Within DFT-LDA, RuPt4NiAl4 [Amm2] is found to have a magnetic moment of 0.00 μB per formula unit.

MgMnTi2O6 [R3] was studied in HSE06 hybrid DFT, where its net magnetic moment equals 0.00 μB per formula unit.

BaBiO3 [Pm-3m] was studied in r2SCAN meta-GGA, where its magnetic moment equals 0.00 μB per formula unit.

Lu3Pt5Al6 [I4/mmm] was studied in r2SCAN meta-GGA, where its magnetic moment equals 0.00 μB per formula unit.